Computed values

We ran PET-OMat-S (machine-learned potential) on NiAlPr2O6 (R-3) and found that its highest Γ-point phonon frequency of the simulation cell is 623.1 1/cm.

We ran SevenNet-l3i5 (machine-learned potential) on Bi2NiRhSr (P4/nmm) and found that its highest Γ-point phonon frequency of the simulation cell is 160.5 1/cm.